Simulation summary

When NbMnPd4 (C2/m) is calculated with r2SCAN with spin–orbit coupling, the magnetocrystalline anisotropy energy per unit volume is 0.20 MJ/m³ and the E_MAE is 0.12 meV per magnetic atom.

When CrSO4 (Cmcm) is calculated with r2SCAN with spin–orbit coupling, the magnetocrystalline anisotropy energy per unit volume is 0.26 MJ/m³ and the E_MAE is 0.12 meV per magnetic atom.

We ran r2SCAN with spin–orbit coupling on SrMnPoO6 (P312) and found that its magnetocrystalline anisotropy energy per unit volume is 0.19 MJ/m³ and its E_MAE is 0.15 meV per magnetic atom.

We ran r2SCAN with spin–orbit coupling on HfNbFe2 (P4/mmm) and found that its magnetocrystalline anisotropy energy per unit volume is -0.44 MJ/m³.

When VIr3Ga2 (P4/mmm) is calculated with r2SCAN with spin–orbit coupling, the magnetocrystalline anisotropy energy per unit volume is 0.73 MJ/m³ and the E_MAE is 0.38 meV per magnetic atom.

When Fe2Al3 (I4/mmm) is calculated with r2SCAN with spin–orbit coupling, the magnetocrystalline anisotropy energy per unit volume is 0.27 MJ/m³ and the E_MAE is 0.052 meV per magnetic atom.

We ran r2SCAN with spin–orbit coupling on Ta2MnAl3 (R-3m) and found that its magnetocrystalline anisotropy energy per unit volume is -10.0 MJ/m³ and its E_MAE is -5.7 meV per magnetic atom.

We ran r2SCAN with spin–orbit coupling on V3Ru3Si2 (R3m) and found that its magnetocrystalline anisotropy energy per unit volume is 0.097 MJ/m³, its E_MAE is 0.062 meV per magnetic atom and its total spin magnetisation (μ₀M_spin) is 0.12 T.

When Ti2CrIr2AgAl2 (P-4m2) is calculated with r2SCAN with spin–orbit coupling, the magnetocrystalline anisotropy energy per unit volume is 0.29 MJ/m³, the E_MAE is 0.21 meV per magnetic atom and the total spin magnetisation (μ₀M_spin) is 0.14 T.

We ran r2SCAN with spin–orbit coupling on Mn7GeN2 (P4/mmm) and found that its magnetocrystalline anisotropy energy per unit volume is -0.83 MJ/m³, its E_MAE is -0.094 meV per magnetic atom and its total spin magnetisation (μ₀M_spin) is 0.24 T.

When YFeF6 (Fm-3m) is calculated with r2SCAN with spin–orbit coupling, the magnetocrystalline anisotropy energy per unit volume is -0.060 MJ/m³ and the E_MAE is -0.052 meV per magnetic atom.